First-principles data

formula; space group; method; remark; result
NaAgH2; C2/c; r2SCAN; -; magnetic moment per formula unit 0.00 μB
tetragonal Cd4Mg2Ba3As6; No. 139; HSE06+D3; -; magnetic moment per formula unit 0.00 μB
Mn4FeGe; C2/m; r2SCAN; -; total spin moment 0.00 μB/formula unit
monoclinic Mo2SbS2; No. 11; r2SCAN; -; net magnetic moment 0.00 μB per formula unit
tetragonal Mn2LaBaO6; No. 123; r2SCAN; -; magnetic moment 7.0 μB/formula unit
tetragonal CoMn2V3; No. 123; r2SCAN; doubtful: the cell isn't fully relaxed; magnetic moment 2.14 μB/formula unit
tetragonal PtCo2Mn; No. 123; r2SCAN+SOC; -; total magnetic moment 8.04 μB per formula unit
tetragonal Ir2ScLi3Sb2; No. 122; r2SCAN; -; net magnetic moment 0.00 μB per formula unit